crystal  space group  functional  remark  result
CsPbBr3  I4/mcm  HSE06  -  unit cell volume 825.4 Å³; number of atoms in the cell 20
Ag8Al  C2/m  PBEsol  doubtful  unit cell volume 296.8 Å³; number of formula units Z 2
Pb8S2TeSe5  I4/mmm  r2SCAN  -  unit cell volume 945.4 Å³; number of formula units Z 2; volume per atom 29.54 Å³
PdAuIn  Imma  r2SCAN  -  unit cell volume 249.1 Å³; number of formula units Z 4
Zr8In4Al3Ga  I4/mmm  PBEsol  -  unit cell volume 638.6 Å³; number of formula units Z 2
Au2HgGeTe4  I-42m  HISS  -  unit cell volume 496.4 Å³; number of formula units Z 2; volume per atom 31.02 Å³
CaLa4Mo2O12  P-1  r2SCAN+U  -  unit cell volume (19 atoms) 278.7 Å³
RbNaZn2As2  P4mm  PBEsol  -  unit cell volume 143.6 Å³; number of formula units Z 1
B11 TiAg  P4/nmm  PET-OMat-S (machine-learned potential)  -  unit cell volume (Z = 2) 69.93 Å³
W5RuN6  P-6m2  MACE-MPA-0 (machine-learned potential)  -  unit cell volume 118.9 Å³; number of formula units Z 1
Mg6SbAs3  Cm  PBEsol  -  unit cell volume 444.3 Å³; number of formula units Z 2; volume per atom 22.21 Å³
Mg6GaSn  P4/mmm  HSE03  -  unit cell volume 171.5 Å³; number of atoms in the cell 8; volume per atom 21.44 Å³